Calculations on PuBaF5 (P4/mmm) with r²SCAN yield an E_hull of 8 meV/atom, a cohesion energy of 5.56 eV per atom, a mass density of 7.49 g/cm^3 and a formation enthalpy with spin-orbit coupling of -4.148 eV per atom.
With r²SCAN+U+rVV10, we obtain for PuFeCsCl6 (C2) an E_hull of 77 meV/atom, a mass density of 3.53 g/cm^3 and a formation enthalpy with spin-orbit coupling of -1.953 eV per atom.
Calculations on La3BO3N2 (Pnma) with r²SCAN yield an E_hull of 7 meV/atom, a cohesion energy of 6.74 eV per atom and a mass density of 6.43 g/cm^3.
Calculations on AgCd2GaS4 (I-42m) with r²SCAN yield an E_hull of 1 meV/atom, a cohesion energy of 3.18 eV per atom and a mass density of 4.70 g/cm^3. Experimentally, AgCd2GaS4 (orthorhombic, Pmn21) has a density of 4.7557 g/cm³ (X-ray density).
With r²SCAN, we obtain for ScPtBiO6 (P42nm) an E_hull of 65 meV/atom, a cohesion energy of 4.86 eV per atom, a mass density of 8.21 g/cm^3 and a formation enthalpy with spin-orbit coupling of -1.595 eV per atom.
Calculations on C4H10Cl2FeN2 (C2/c) with r²SCAN+rVV10 yield an E_hull of 138 meV/atom, a cohesion energy of 4.10 eV per atom and a mass density of 1.86 g/cm^3.
With r²SCAN+rVV10, we obtain for Na6GeBr8 (Fm-3m) an E_hull of 3 meV/atom, a cohesion energy of 3.06 eV per atom and a mass density of 3.47 g/cm^3.
Calculations on Rb4H3Cl (Cmmm) with r²SCAN+rVV10 yield an E_hull of 15 meV/atom, a cohesion energy of 2.22 eV per atom and a mass density of 2.72 g/cm^3.
Calculations on Gd3NbO4S3 (Pna21) with r²SCAN yield an E_hull of 0.0 meV/atom, a cohesion energy of 6.47 eV per atom and a mass density of 6.68 g/cm^3.
With r²SCAN+rVV10, we obtain for C14H10O2N2Cl2 (P-1) an E_hull of 334 meV/atom, a cohesion energy of 5.10 eV per atom and a mass density of 1.66 g/cm^3.
With r²SCAN+rVV10, we obtain for spinel CdY2Se4 an E_hull of 3 meV/atom, a cohesion energy of 4.74 eV per atom and a mass density of 5.05 g/cm^3.
With r²SCAN, we obtain for Pb2Sr3Ra (Pmc21) an E_hull of 11 meV/atom, a cohesion energy of 2.78 eV per atom, a mass density of 5.96 g/cm^3 and a formation enthalpy with spin-orbit coupling of -0.715 eV per atom.
With r²SCAN+U, we obtain for BaSrCrAmO6 (C2/c) an E_hull of 45 meV/atom, a mass density of 7.46 g/cm^3 and a formation enthalpy with spin-orbit coupling of -2.940 eV per atom.
With r²SCAN+rVV10, we obtain for C2H8MnN10 (P21) an E_hull of 297 meV/atom, a cohesion energy of 4.05 eV per atom and a mass density of 1.82 g/cm^3.
With r²SCAN+rVV10, we obtain for SnHgKBr5 (C2/c) an E_hull of 79 meV/atom, a cohesion energy of 2.53 eV per atom, a mass density of 4.41 g/cm^3 and a formation enthalpy with spin-orbit coupling of -0.961 eV per atom.
With r²SCAN+rVV10, we obtain for CdPuO8Te2 (C2/m) an E_hull of 97 meV/atom, a cohesion energy of 4.46 eV per atom, a mass density of 6.69 g/cm^3 and a formation enthalpy with spin-orbit coupling of -1.742 eV per atom.